Compound & Symmetry & Case & Theory & Surface electron affinity χ [eV] \\
\hline
Ti2Fe2RhIrAl2 & P-4m2 & (101) surface, ending in 2 Fe over 2 Al, from the bulk band edges & DFT-r2SCAN & 3.62 \\